DFT results

AgCa2F6 (P-1) by r2SCAN => elastic constant C24 -10.3 GPa, elastic constant C25 -0.5 GPa, elastic constant C26 9.4 GPa, elastic constant C34 -4.5 GPa, elastic constant C35 1.8 GPa, elastic constant C36 2.1 GPa